orthorhombic RhPd2 [#71] by r2SCAN meta-GGA → electronic DOS at the Fermi energy 0.69 per eV per atom
Zr7Ru3 [P63mc] by r2SCAN meta-GGA → electronic DOS at the Fermi energy 0.97 per eV per atom
Pd12CuSn3 [P4/mmm] by r2SCAN meta-GGA → electronic DOS at the Fermi energy 0.75 per eV per atom
Pd3Au12In [P4/mmm] by r2SCAN meta-GGA → electronic DOS at the Fermi energy 0.26 per eV per atom